InAu2CuO6 [C2/c, monoclinic], conduction electrons by HSE06 + SOC => Seebeck coefficient S at room temperature and doping concentration 1e+18 cm⁻³ -637 μV K⁻¹, Seebeck coefficient S at room temperature and doping concentration 1e+19 cm⁻³ -439 μV K⁻¹, Seebeck coefficient S at room temperature and doping concentration 1e+20 cm⁻³ -247 μV K⁻¹, Seebeck coefficient S at room temperature and doping concentration 1e+21 cm⁻³ -79 μV K⁻¹
GeSi7 [P-43m, cubic], conduction electrons by HSE06 + SOC => Seebeck coefficient S at room temperature and doping concentration 1e+18 cm⁻³ -372 μV K⁻¹, Seebeck coefficient S at room temperature and doping concentration 1e+19 cm⁻³ -197 μV K⁻¹, Seebeck coefficient S at room temperature and doping concentration 1e+20 cm⁻³ -106 μV K⁻¹, Seebeck coefficient S at room temperature and doping concentration 1e+21 cm⁻³ -45 μV K⁻¹
Mg2Sr2As3 [C2/m, monoclinic], conduction electrons by HSE06 + SOC => Seebeck coefficient S at room temperature and doping concentration 1e+18 cm⁻³ -506 μV K⁻¹, Seebeck coefficient S at room temperature and doping concentration 1e+19 cm⁻³ -309 μV K⁻¹, Seebeck coefficient S at room temperature and doping concentration 1e+20 cm⁻³ -122 μV K⁻¹
Pb3Ca [Pm-3m, cubic], hole transport by r2SCAN + SOC (remark: The undoped crystal's own electrons and holes change the coefficient by 10 μV/K or more up to 10²⁰ per cm³ at 300 K, up to 10²¹ at 600 K and up to 10²¹ at 900 K, and the second set's often at heavier doping and lower temperature too. Those values, of which some even have their sign reversed, hang on the overlap, and on giving electrons and holes the same relaxation time. r2SCAN can close a real gap. HSE06 gives these bands no gap) => Seebeck coefficient S at room temperature and doping concentration 1e+18 cm⁻³ -16 μV K⁻¹, Seebeck coefficient S at room temperature and doping concentration 1e+19 cm⁻³ -16 μV K⁻¹, Seebeck coefficient S at room temperature and doping concentration 1e+20 cm⁻³ -15 μV K⁻¹, Seebeck coefficient S at room temperature and doping concentration 1e+21 cm⁻³ 9 μV K⁻¹
Mo3InSe3 [P6_3/m, hexagonal], conduction electrons by r2SCAN + SOC (remark: The undoped crystal's own electrons and holes change the coefficient by 10 μV/K or more up to 10²⁰ per cm³ at 300 K, up to 10²⁰ at 600 K and up to 10²¹ at 900 K, and the second set's often at heavier doping and lower temperature too. Those values, of which some even have their sign reversed, hang on the overlap, and on giving electrons and holes the same relaxation time. r2SCAN can close a real gap. HSE06 gives these bands no gap) => Seebeck coefficient S at room temperature and doping concentration 1e+19 cm⁻³ 8 μV K⁻¹, Seebeck coefficient S at room temperature and doping concentration 1e+21 cm⁻³ -22 μV K⁻¹
cubic cesium lead trifluoride [Pm-3m, cubic], conduction electrons by r2SCAN + SOC => Seebeck coefficient S at room temperature and doping concentration 1e+18 cm⁻³ -371 μV K⁻¹, Seebeck coefficient S at room temperature and doping concentration 1e+19 cm⁻³ -185 μV K⁻¹, Seebeck coefficient S at room temperature and doping concentration 1e+20 cm⁻³ -57 μV K⁻¹
Te2SO7 [Pmn21], holes by r2SCAN + SOC => Seebeck coefficient S at room temperature and doping concentration 1e+18 cm⁻³ 643 μV K⁻¹, Seebeck coefficient S at room temperature and doping concentration 1e+19 cm⁻³ 446 μV K⁻¹, Seebeck coefficient S at room temperature and doping concentration 1e+20 cm⁻³ 256 μV K⁻¹, Seebeck coefficient S at room temperature and doping concentration 1e+21 cm⁻³ 93 μV K⁻¹
hafnium triselenide [P2_1/m, monoclinic], conduction electrons by r2SCAN + SOC (remark: The undoped crystal's own electrons and holes change the coefficient by 10 μV/K or more up to 10¹⁹ per cm³ at 600 K and up to 10²⁰ at 900 K, and the second set's often at heavier doping and lower temperature too. Those values hang on the gap, and on giving electrons and holes the same relaxation time. r2SCAN usually makes a gap too narrow. HSE06 gives these bands a gap of 0.79 eV) => Seebeck coefficient S at room temperature and doping concentration 1e+18 cm⁻³ -590 μV K⁻¹, Seebeck coefficient S at room temperature and doping concentration 1e+19 cm⁻³ -393 μV K⁻¹, Seebeck coefficient S at room temperature and doping concentration 1e+20 cm⁻³ -198 μV K⁻¹, Seebeck coefficient S at room temperature and doping concentration 1e+21 cm⁻³ -48 μV K⁻¹
Sr2Ba2P2O [I4/mmm, tetragonal], hole transport by HSE06 + SOC => Seebeck coefficient S at room temperature and doping concentration 1e+18 cm⁻³ 411 μV K⁻¹, Seebeck coefficient S at room temperature and doping concentration 1e+19 cm⁻³ 226 μV K⁻¹, Seebeck coefficient S at room temperature and doping concentration 1e+20 cm⁻³ 104 μV K⁻¹, Seebeck coefficient S at room temperature and doping concentration 1e+21 cm⁻³ 43 μV K⁻¹
silver(I) sulfide [P2_12_12_1, orthorhombic], conduction electrons by HSE06 + SOC => Seebeck coefficient S at room temperature and doping concentration 1e+18 cm⁻³ -199 μV K⁻¹, Seebeck coefficient S at room temperature and doping concentration 1e+19 cm⁻³ -125 μV K⁻¹, Seebeck coefficient S at room temperature and doping concentration 1e+20 cm⁻³ -26 μV K⁻¹
PtSiS [Pca21], holes by r2SCAN + SOC => Seebeck coefficient S at room temperature and doping concentration 1e+18 cm⁻³ 550 μV K⁻¹, Seebeck coefficient S at room temperature and doping concentration 1e+19 cm⁻³ 357 μV K⁻¹, Seebeck coefficient S at room temperature and doping concentration 1e+20 cm⁻³ 192 μV K⁻¹, Seebeck coefficient S at room temperature and doping concentration 1e+21 cm⁻³ 68 μV K⁻¹
tantalum oxide phosphate [P4/n, tetragonal], conduction electrons by HSE06 + SOC => Seebeck coefficient S at room temperature and doping concentration 1e+18 cm⁻³ -631 μV K⁻¹, Seebeck coefficient S at room temperature and doping concentration 1e+19 cm⁻³ -434 μV K⁻¹, Seebeck coefficient S at room temperature and doping concentration 1e+20 cm⁻³ -251 μV K⁻¹, Seebeck coefficient S at room temperature and doping concentration 1e+21 cm⁻³ -124 μV K⁻¹
Cd4HgTe5 [R3m, rhombohedral], hole transport by r2SCAN + SOC (remark: The undoped crystal's own electrons and holes change the coefficient by 10 μV/K or more up to 10¹⁸ per cm³ at 600 K and up to 10¹⁹ at 900 K, and the second set's often at heavier doping and lower temperature too. Those values, of which some even have their sign reversed, hang on the gap, and on giving electrons and holes the same relaxation time. r2SCAN usually makes a gap too narrow. HSE06 gives these bands a gap of 0.75 eV) => Seebeck coefficient S at room temperature and doping concentration 1e+18 cm⁻³ 399 μV K⁻¹, Seebeck coefficient S at room temperature and doping concentration 1e+19 cm⁻³ 215 μV K⁻¹, Seebeck coefficient S at room temperature and doping concentration 1e+20 cm⁻³ 77 μV K⁻¹
AgYCaSe3 [P2_1/m, monoclinic], hole transport by HSE06 + SOC => Seebeck coefficient S at room temperature and doping concentration 1e+18 cm⁻³ 519 μV K⁻¹, Seebeck coefficient S at room temperature and doping concentration 1e+19 cm⁻³ 323 μV K⁻¹, Seebeck coefficient S at room temperature and doping concentration 1e+20 cm⁻³ 145 μV K⁻¹, Seebeck coefficient S at room temperature and doping concentration 1e+21 cm⁻³ 18 μV K⁻¹
SrTiB2O6 [R-3, rhombohedral], hole transport by HSE06 + SOC => Seebeck coefficient S at room temperature and doping concentration 1e+18 cm⁻³ 706 μV K⁻¹, Seebeck coefficient S at room temperature and doping concentration 1e+19 cm⁻³ 508 μV K⁻¹, Seebeck coefficient S at room temperature and doping concentration 1e+20 cm⁻³ 313 μV K⁻¹, Seebeck coefficient S at room temperature and doping concentration 1e+21 cm⁻³ 144 μV K⁻¹
MoMgCa2O6 [P2_1/c, monoclinic], hole transport by HSE06 + SOC (remark: The holes are so heavy that they may hop rather than move in bands, which the calculation assumes) => Seebeck coefficient S at room temperature and doping concentration 1e+18 cm⁻³ 774 μV K⁻¹, Seebeck coefficient S at room temperature and doping concentration 1e+19 cm⁻³ 576 μV K⁻¹, Seebeck coefficient S at room temperature and doping concentration 1e+20 cm⁻³ 380 μV K⁻¹, Seebeck coefficient S at room temperature and doping concentration 1e+21 cm⁻³ 198 μV K⁻¹
MgSnP2O8 [C2/m, monoclinic], hole transport by HSE06 + SOC => Seebeck coefficient S at room temperature and doping concentration 1e+18 cm⁻³ 683 μV K⁻¹, Seebeck coefficient S at room temperature and doping concentration 1e+19 cm⁻³ 485 μV K⁻¹, Seebeck coefficient S at room temperature and doping concentration 1e+20 cm⁻³ 291 μV K⁻¹, Seebeck coefficient S at room temperature and doping concentration 1e+21 cm⁻³ 116 μV K⁻¹
TaCuSrS4 [P2_1/m, monoclinic], conduction electrons by r2SCAN + SOC => Seebeck coefficient S at room temperature and doping concentration 1e+18 cm⁻³ -693 μV K⁻¹, Seebeck coefficient S at room temperature and doping concentration 1e+19 cm⁻³ -495 μV K⁻¹, Seebeck coefficient S at room temperature and doping concentration 1e+20 cm⁻³ -301 μV K⁻¹, Seebeck coefficient S at room temperature and doping concentration 1e+21 cm⁻³ -124 μV K⁻¹
wurtzite-stannite Cu2ZnGeS4 [Pmn21], electrons by HSE06 + SOC => Seebeck coefficient S at room temperature and doping concentration 1e+18 cm⁻³ -304 μV K⁻¹, Seebeck coefficient S at room temperature and doping concentration 1e+19 cm⁻³ -130 μV K⁻¹, Seebeck coefficient S at room temperature and doping concentration 1e+20 cm⁻³ -55 μV K⁻¹, Seebeck coefficient S at room temperature and doping concentration 1e+21 cm⁻³ -42 μV K⁻¹
B3 zinc(II) oxide, conduction electrons by HSE06 + SOC => Seebeck coefficient S at room temperature and doping concentration 1e+18 cm⁻³ -313 μV K⁻¹, Seebeck coefficient S at room temperature and doping concentration 1e+19 cm⁻³ -136 μV K⁻¹, Seebeck coefficient S at room temperature and doping concentration 1e+20 cm⁻³ -36 μV K⁻¹
Sc3AlO6 [R-3], electrons by HSE06 + SOC => Seebeck coefficient S at room temperature and doping concentration 1e+18 cm⁻³ -649 μV K⁻¹, Seebeck coefficient S at room temperature and doping concentration 1e+19 cm⁻³ -451 μV K⁻¹, Seebeck coefficient S at room temperature and doping concentration 1e+20 cm⁻³ -261 μV K⁻¹, Seebeck coefficient S at room temperature and doping concentration 1e+21 cm⁻³ -121 μV K⁻¹
germanium(II) oxide [Pbcm, orthorhombic], conduction electrons by r2SCAN + SOC => Seebeck coefficient S at room temperature and doping concentration 1e+18 cm⁻³ -530 μV K⁻¹, Seebeck coefficient S at room temperature and doping concentration 1e+19 cm⁻³ -333 μV K⁻¹, Seebeck coefficient S at room temperature and doping concentration 1e+20 cm⁻³ -152 μV K⁻¹, Seebeck coefficient S at room temperature and doping concentration 1e+21 cm⁻³ -47 μV K⁻¹
cristobalite-like germanium(IV) selenide [I-42d, tetragonal], hole transport by HSE06 + SOC => Seebeck coefficient S at room temperature and doping concentration 1e+18 cm⁻³ 443 μV K⁻¹, Seebeck coefficient S at room temperature and doping concentration 1e+19 cm⁻³ 254 μV K⁻¹, Seebeck coefficient S at room temperature and doping concentration 1e+20 cm⁻³ 119 μV K⁻¹, Seebeck coefficient S at room temperature and doping concentration 1e+21 cm⁻³ 80 μV K⁻¹
C6H6CdN4O4 [P-1, triclinic], hole transport by HSE06 + SOC (remark: The holes are so heavy that they may hop rather than move in bands, which the calculation assumes) => Seebeck coefficient S at room temperature and doping concentration 1e+18 cm⁻³ 691 μV K⁻¹, Seebeck coefficient S at room temperature and doping concentration 1e+19 cm⁻³ 492 μV K⁻¹, Seebeck coefficient S at room temperature and doping concentration 1e+20 cm⁻³ 294 μV K⁻¹, Seebeck coefficient S at room temperature and doping concentration 1e+21 cm⁻³ 93 μV K⁻¹
CsAg3Se2 [C2/m], holes by r2SCAN + SOC (remark: The undoped crystal's own electrons and holes change the coefficient by 10 μV/K or more up to 10¹⁸ per cm³ at 600 K and up to 10¹⁹ at 900 K, and the second set's often at heavier doping and lower temperature too. Those values, of which some even have their sign reversed, hang on the gap, and on giving electrons and holes the same relaxation time. r2SCAN usually makes a gap too narrow. HSE06 gives these bands a gap of 0.94 eV) => Seebeck coefficient S at room temperature and doping concentration 1e+18 cm⁻³ 549 μV K⁻¹, Seebeck coefficient S at room temperature and doping concentration 1e+19 cm⁻³ 352 μV K⁻¹, Seebeck coefficient S at room temperature and doping concentration 1e+20 cm⁻³ 164 μV K⁻¹, Seebeck coefficient S at room temperature and doping concentration 1e+21 cm⁻³ 47 μV K⁻¹
V2Bi4O11 [Cm, monoclinic], conduction electrons by r2SCAN + SOC => Seebeck coefficient S at room temperature and doping concentration 1e+18 cm⁻³ -496 μV K⁻¹, Seebeck coefficient S at room temperature and doping concentration 1e+19 cm⁻³ -301 μV K⁻¹, Seebeck coefficient S at room temperature and doping concentration 1e+20 cm⁻³ -132 μV K⁻¹, Seebeck coefficient S at room temperature and doping concentration 1e+21 cm⁻³ -54 μV K⁻¹
CaSO4·2H2O gypsum, hole transport by r2SCAN + SOC (remark: The holes are so heavy that they may hop rather than move in bands, which the calculation assumes) => Seebeck coefficient S at room temperature and doping concentration 1e+18 cm⁻³ 820 μV K⁻¹, Seebeck coefficient S at room temperature and doping concentration 1e+19 cm⁻³ 621 μV K⁻¹, Seebeck coefficient S at room temperature and doping concentration 1e+20 cm⁻³ 423 μV K⁻¹, Seebeck coefficient S at room temperature and doping concentration 1e+21 cm⁻³ 225 μV K⁻¹
SeS2 [P1], holes by HSE06 + SOC => Seebeck coefficient S at room temperature and doping concentration 1e+18 cm⁻³ 617 μV K⁻¹, Seebeck coefficient S at room temperature and doping concentration 1e+19 cm⁻³ 420 μV K⁻¹, Seebeck coefficient S at room temperature and doping concentration 1e+20 cm⁻³ 229 μV K⁻¹, Seebeck coefficient S at room temperature and doping concentration 1e+21 cm⁻³ 71 μV K⁻¹
SiO2 [R-3], electrons by HSE06 + SOC => Seebeck coefficient S at room temperature and doping concentration 1e+18 cm⁻³ -430 μV K⁻¹, Seebeck coefficient S at room temperature and doping concentration 1e+19 cm⁻³ -238 μV K⁻¹, Seebeck coefficient S at room temperature and doping concentration 1e+20 cm⁻³ -83 μV K⁻¹